First-principles data

hexagonal ScGaO$_{3}$ [P6$_{3}$/mmc, no. 194] was studied in r²SCAN, where its unit cell volume equals 116.5 Å³ and its number of formula units Z equals 2.

Within HSE, orthorhombic lutetium chromite is found to have a unit cell volume (Z = 4) of 212.4 Å³.